Calculated properties

Calculations on BaZn11 (space group No. 141) with r²SCAN yield an abs. cross section per particle volume (small sphere in water, 400–700 nm) of 8.5 μm²/μm³ and an abs. cross section per particle volume (small sphere in water, 700–1350 nm) of 2.4 μm²/μm³.
With vdW-DF3-opt2, we obtain for a nanosheet of boron monoselenide an electron affinity χ of 3.2 eV.
With r²SCAN, we obtain for caesium aluminium sulfate (space group No. 164) an effective hole mass parallel to the ab plane of 2.9 m_0 and a hole effective mass along the c axis of 15 m_0.
Calculations on the (100) surface of HfTi2C (space group Cmmm) (6.9 Å film) with PET-MAD-S 1.6 (machine-learned potential) yield a specific surface energy of 2.1 J/m2.
Calculations on YPtCuSn2 (space group No. 119) with r²SCAN yield a real relative permittivity (n² − k²) at 633 nm of -0.77 and an ε2 at 633 nm of 15.
With r²SCAN, we obtain for K2ZnSiO4 (space group No. 29) a hole polaron level above the VBM of 1.82 eV and an energy gain upon hole self-trapping of 0.65 eV.
With r²SCAN, we obtain for Y4HfN5 (space group No. 87) an atomic volume of 14 Å3/atom.
Calculations on HfTiN2S (space group No. 107) with MS0 yield an atomic volume of 18 Å3/atom.
With r²SCAN, we obtain for amorphous Fe75Co15B10 (at.%) (remark: a learned potential made the glass; some cells are partly ordered) a cv (harmonic, 100 K) of 0.237 J/(g K), a cv (harmonic, 150 K) of 0.330 J/(g K), a cv (harmonic, 200 K) of 0.382 J/(g K), a cv (harmonic, 250 K) of 0.412 J/(g K), a cv (harmonic, 300 K) of 0.431 J/(g K) and a cv (harmonic, 400 K) of 0.452 J/(g K).
With HSE06, we obtain for a neutral Sn-on-Ge antisite (next to 1 Si and 3 Sn) in Sn3GeSi2 (space group Cm) (36-atom cell) a calculated largest energy gap near the Fermi level of 0.695 eV and a calculated HOMO-LUMO energy gap ΔEHL of 0.695 eV.
With r2SCAN with HSE06 band edges, we obtain for Y_i in X2-YSO (in the growth regime where the defect forms most readily) (remark: further charges may be stable) a formation energy at the VBM for charge state +3 of -8.38 eV, a formation energy at the VBM for charge state +2 of -3.55 eV and a formation energy at the VBM for charge state +1 of 1.62 eV.
With HSE06, we obtain for Ag2ScInS4 (space group No. 82) (shear strain of +2.4% between the [001] and [100] directions) a calculated electronic band gap of 2.6 eV.
With HSE06, we obtain for Ba2PrRuO6 (space group No. 225) (remark: 4f levels left out) a calculated min. direct gap of 2.43 eV.
Calculations on V2Ru3Zn (space group P4/mmm) with HSE06 yield a bulk modulus B of 243 GPa.
Calculations on HgInTeI (space group No. 156) (ε_biax = -1.6% in the (0001) plane) with HSE06+D3 yield a calculated electronic band gap of 1.7 eV.
With r²SCAN, we obtain for Ta2Co2GaSb (space group No. 122) (at 600 kelvin) a median free path ℓ of the phonons that carry heat of 40 nm, a median heat-carrier speed of 2.8 km/s and a median phonon scattering time for heat-carrying modes of 12 ps.